{"compound": "Ca2ZnO3", "space_group": "Cmc21", "system": "N on O's site, site 4a at 0 0.37 0.05", "method": "HSE06 hybrid DFT", "transition level above valence band (+3/+2) [eV]": 0.38, "transition level below conduction band (+3/+2) [eV]": 3.69, "transition level above valence band (+2/0) [eV]": 1.51, "transition level below conduction band (+2/0) [eV]": 2.56, "transition level above valence band (0/-1) [eV]": 2.16, "transition level below conduction band (0/-1) [eV]": 1.91}
{"compound": "Bi₂GaKRb₂", "space_group": "Ibam, #72", "method": "r²SCAN+rVV10 shifted to the HSE06 gap", "refractive index at 589 nm (along a)": 2.78, "refractive index at 589 nm (along b)": 2.75, "refractive index at 589 nm (along c)": 3.69}
{"compound": "InNiSb", "space_group": "F-43m", "method": "GGA-PBEsol", "bulk modulus [GPa]": 96}
{"compound": "WMnRhIr", "space_group": "Pmmm", "method": "r2SCAN meta-GGA", "field gradient Vzz (Mn) [×10²¹ V/m²]": 1.58, "quadrupole coupling size (Mn) [MHz]": 12.6, "highest NQR line (Mn) [MHz]": 3.78}
{"compound": "thallium trichlorostannate", "space_group": "R3̄, #148", "method": "rVV10", "remark": "doubtful", "hole mass (harmonic mean over directions) [m_e]": 2.020}
{"compound": "FeTcTi₂", "space_group": "Fm3̄m, #225", "method": "PBEsol+DMFT at 600 K with a fixed double counting", "magnetic ions' share of the states at the poorer edge of the gap by DMFT, taken as 0 if there is no gap or a wide band sets it [%]": 0.00}
{"compound": "P-6m2 WN(0001) on P63/m Si3N4(0001)", "method": "r²SCAN+rVV10", "remark": "this method failed a lab check: work of separation", "work of separation [J/m²]": 4.07}
{"compound": "InO₈V₃", "space_group": "P1, #1", "method": "r²SCAN+U and HSE06", "highest polar longitudinal frequency [cm-1]": 1025}
{"compound": "Al₅CuTi", "space_group": "P4/mmm, #123", "method": "GGA-PBEsol", "phonon-limited resistivity at 300 K [μΩ cm]": 23.2}
{"compound": "Ge₂PPd₆", "space_group": "P6̄2m, #189", "method": "r2SCAN meta-GGA", "nearest neighbours (Pd–P) [Å]": 2.44, "nearest neighbours (Pd–Ge) [Å]": 2.50}
{"compound": "Fe₄TiZr", "space_group": "P3̄m1, #164", "method": "r2SCAN meta-GGA", "states at the Fermi level [per eV per atom]": 0.54}
{"compound": "AlRuSc₂", "space_group": "Fm3̄m, #225", "method": "r2SCAN meta-GGA", "colour CIELAB (L*)": 74, "colour CIELAB (a*)": -5, "colour CIELAB (b*)": 2, "colour CIELAB (C*)": 6}